Simulation summary

r2SCAN + spin-orbit coupling gives chalcopyrite MgSnAs₂ (remark: The undoped crystal's own electrons and holes change the coefficient by 10 μV/K or more up to 10¹⁸ per cm³ at 900 K, and the second set's often at heavier doping and lower temperature too. Those values hang on the gap, and on giving electrons and holes the same relaxation time. r2SCAN usually makes a gap too narrow. HSE06 gives these bands a gap of 1.25 eV) an undoped electrical conductivity over relaxation time along the a axis at 600 K of 0.00025 ×10¹⁸ per Ω m s, an undoped electrical conductivity over relaxation time along the a axis at 900 K of 0.011 ×10¹⁸ per Ω m s, an intrinsic σ/τ along c at 600 K of 0.00026 ×10¹⁸ per Ω m s and an intrinsic σ/τ along c at 900 K of 0.012 ×10¹⁸ per Ω m s.
r2SCAN+rVV10 predicts that tetragonal FrGdTe₄ (space group P4/nbm, tetragonal) has a mh (∥ ab) of 0.32 m_e.
r²SCAN predicts that tetragonal Mg₄Pd (space group I4₁/a, tetragonal) has a number of 4d electrons per palladium atom in filled states of 9.7 and a centre of gravity of the occupied Pd 4d states with respect to the Fermi energy of -3.51 eV.
r²SCAN gives orthorhombic KNa₄GaO₄ (space group Pbca, orthorhombic) a calculated Eg^dir of 3.20 eV.
r²SCAN gives Zr2Co2Al (space group P4/mbm) a Zr-4d N(EF) per eV per Zr atom of 0.95, a Co-3d N(EF) per eV per Co atom of 0.53 and an Al-3p N(EF) per eV per Al atom of 0.42.
r2SCAN+rVV10 predicts that monoclinic C₈H₁₀N₆O₂ (space group P2₁/c, monoclinic) has a convex hull distance ΔE_hull of 321 meV atom⁻¹, a cohesion energy of 4.67 eV per atom and a density ρ of 1.58 g/cc.
WC gives InAlS2 (space group P-1) (remark: doubtful: it includes the strain energy of another functional's geometry) an E_form of -0.8 eV per atom.
r2SCAN+rVV10 gives the (111) cubic ZnCo₂Se₄ surface (space group Fd3̄m, cubic) (spin-unpolarized) a surface energy of 1.1 J/m^2.
GGA-PBEsol gives rhombohedral Sn₂Hg₂S₃Te (space group R3m, rhombohedral) a V/N of 31 Å³ per atom.
SevenNet-0 (machine-learned potential) predicts that hexagonal Rb₂NbVS₄ (space group P6̄m2, hexagonal) (remark: without LO-TO splitting) has a maximum zone-center phonon frequency (no LO-TO splitting) of 387 1/cm.
r²SCAN predicts that rhombohedral CsTe₂O₆ (space group R3̄m, rhombohedral) has a number of 5p electrons per cesium atom in filled states of 6.0, a cesium 5p band centre (filled states only, valence band top at zero) of -7.39 eV, a number of 5s electrons per tellurium atom in filled states of 0.9, a tellurium 5s band centre (filled states only, valence band top at zero) of -10.24 eV, a number of 5p electrons per tellurium atom in filled states of 1.3 and a tellurium 5p band centre (filled states only, valence band top at zero) of -7.01 eV.
r²SCAN predicts that trigonal BaSr₂O₃ (space group P3̄m1, trigonal) has an E_form of -2.9 eV per atom.
r2SCAN+rVV10 shifted to the HSE06 gap predicts that monoclinic BaYAgSe₃ (space group P2₁/m, monoclinic) has a static refractive index n(0) of 2.51, an ion-clamped dielectric constant of 6.32, an optical constant n at 589 nm of 2.75, a long-wavelength Δn of 0.037, a birefringence Δn at 589 nm of 0.101 and a direct absorption edge (α = 1 μm⁻¹) of 2.32 eV.
HSE predicts that the (041) orthorhombic BaVN₂ surface (space group Cmce, orthorhombic) (top layer Ba, then half a layer of N and 2 N, from the bulk band edges) has a surface IP of 2.0 eV.
GGA-PBEsol predicts that monoclinic Ta₂WMo₆ (space group C2/m, monoclinic) has a V/N of 16 Å³ per atom.
r2SCAN+U predicts that rhombohedral Fe₂Cr(PO₄)₃ (space group R3̄c, rhombohedral) has a mean net atomic charge of Fe from Bader analysis of 2.04 e, a mean net atomic charge of Cr from Bader analysis of 2.00 e, a mean net atomic charge of P from Bader analysis of 3.90 e and a mean net atomic charge of O from Bader analysis of -1.48 e.
r²SCAN gives monoclinic PdCu₅Zn₄ (space group C2/m, monoclinic) an avg. Bader vol. (Pd) of 16.4 Å^3, an avg. Bader vol. (Cu) of 12.3 Å^3 and an avg. Bader vol. (Zn) of 12.0 Å^3.
r2SCAN+rVV10 gives monoclinic Sn₂TeSe₃ (space group Pm, monoclinic) (300 K) a 3rd-order/2nd-order force ratio in percent for thermal displacements with classical statistics of 18, a 100 × τ_4ph⁻¹/τ_total⁻¹ for heat-carrying modes of 5 and an off-diagonal contribution to lattice thermal conductivity in percent of 2.
r²SCAN gives tetragonal Li₂ScSbO (space group P4/mmm, tetragonal) a maximum ρλ over the transport axes of 446 ×10⁻¹⁶ Ω m².
r2SCAN+rVV10 gives the (011̄3) trigonal CoSc₂SbI₂ surface (space group P3m1, trigonal) (spin-unpolarized) (remark: may be polar) a surface energy of 0.7 J/m^2.
r2SCAN with HSE06 band edges predicts that Al incorporated on the Ge sublattice (AlGe) in monoclinic Be₂Ge₂AsP₃ (space group C2, monoclinic) has an acceptor level (0/-) above Ev of 0.04 eV and an acceptor level (0/-) below Ec of 1.45 eV.
r²SCAN predicts that BaAg2PdF6 (space group C2/m) has a dNN(Pd–F) of 1.98 Å, a dNN(Ag–F) of 2.38 Å and a dNN(Ba–F) of 2.69 Å.
r²SCAN gives Mn3Ge5 (space group P-4n2) a d ln M/d ln V of 1.84 and a bulk modulus (K) of 69.3 GPa.
r²SCAN gives trigonal Ag₄Ga₂Al₃ (space group P3m1, trigonal) a V/N of 17 Å³ per atom.